Task: estimate the r²SCAN result for Zr₃Se [#86].
Answer: total magnetic moment 0.00 μB/formula unit

Q: What does r²SCAN give for Li₄Ti₅Mn₃O₁₆ [#8]?
A: The total magnetic moment is 4.98 μB/formula unit.

Task: estimate the GGA-PBEsol result for CuNi2GeO6 [R3].
Answer: total magnetic moment 1.47 μB/formula unit

Task: estimate the r2SCAN+rVV10 result for InTiO(PO4) [Pna21].
Answer: total magnetic moment 0.00 μB/formula unit